First-principles data

Crystal; Symmetry; Functional; Effective mass of holes mh along the highest-mass direction [m_e]; mh* (DOS) [m_e]; Effective density of states at the valence band edge at 300 K [cm^-3]
BiTe2; C2/m; HSE06 + SOC; 0.85; 0.34; 5e+18